Calculated properties

Formula	Symmetry	Theory	Remark	Calculated band gap [eV]
Cu₂LaY₂	P4/mbm	DFT (r2SCAN)	-	0.00
Cl₈Rb₆V	Fm-3m	hybrid DFT (HSE06)	-	3.54
LiWBr6	C2/m	hybrid DFT (HSE06)	-	1.34
Cs2PbCd2S4	C2/m	hybrid DFT (HSE06)	-	2.59
LaNiY₂	Cmcm	DFT (r2SCAN)	-	0.00
ErLi₃Sc₂Se₆	C2/m	hybrid DFT (HSE06)	4f levels left out	2.16
Y4RuCo	I422	HSE03	-	0.00
F₈Pb₂Re	P-1	hybrid DFT (HSE06)	-	3.97